{"compound": "Ga3AlAs3N", "space_group": "Pmm2, No. 25", "system": "at the lattice parameters of Ga3AlP3N", "method": "HSE06", "minimum optical phonon frequency ω_min at the Γ point (imaginary modes negative) [cm^-1]": 60.29}